DFT results

WZrS3Se (P3m1, no. 156) / GFN1-xTB (tight binding) (remark: doubtful: it relaxed to a cell whose proportions differ from the given one's by over 8%) / volume of the unit cell (6 atoms): 116.4 Å³
orthorhombic CaPbO3 / r²SCAN / volume of the unit cell: 273.6 Å³ / number of formula units Z: 4 / volume per atom: 13.68 Å³
ordered Hf0.5Zr0.5O2 (Pc, no. 7) / SevenNet-l3i5 (machine-learned potential) / volume of the unit cell (12 atoms): 138.7 Å³ / volume per atom: 11.55 Å³
Mg2GeO4 (P4122) / HSE06 / volume of the unit cell: 287.6 Å³ / number of atoms in the cell: 28 / volume per atom: 10.27 Å³
PbSnNb2O6 (P4/mmm, no. 123) / MACE-MPA-0 (machine-learned potential) / volume of the unit cell: 139.4 Å³ / number of formula units Z: 1
Sc2Co3Al (P63/mmc, no. 194) / PBEsol / volume of the unit cell: 163.9 Å³ / number of formula units Z: 2
La2MgZrO6 (R-3, no. 148) / r²SCAN / volume of the unit cell (hexagonal axes, 30 atoms): 395.7 Å³
Ag5Cl7 (P1, no. 1) / HSE06 / volume of the unit cell (12 atoms): 304.3 Å³
TiSi2O6 (C2/c, no. 15) / rigid-ion Morse (force field) / volume of the unit cell: 415.0 Å³ / number of formula units Z: 4
SrNiSnGe2 (I4mm, no. 107) / PBEsol / volume of the unit cell (Z = 2): 204.5 Å³
Cs3CoH6 (Fm-3m) / r²SCAN / volume of the unit cell: 711.9 Å³ / number of atoms in the cell: 40 / volume per atom: 17.80 Å³
GeTe (P63/mmc, no. 194) / LDA / volume of the unit cell: 101.7 Å³ / number of atoms in the cell: 4 / volume per atom: 25.43 Å³
W2Re3O2N8H5 (P1) / r2SCAN+rVV10 / volume of the unit cell: 182.8 Å³ / number of formula units Z: 1
ordered Cd0.25Hg0.75S0.75Se0.25 (R3m, no. 160) / r²SCAN / volume of the unit cell (hexagonal axes, 24 atoms): 519.0 Å³
NaIn2TiCl6 (R-3, no. 148) / r²SCAN / volume of the unit cell (hexagonal axes): 786.7 Å³ / number of formula units Z: 3
Cd3SeTe2 (P3m1) / rSCAN / volume of the unit cell: 197.2 Å³ / number of formula units Z: 1 / volume per atom: 32.87 Å³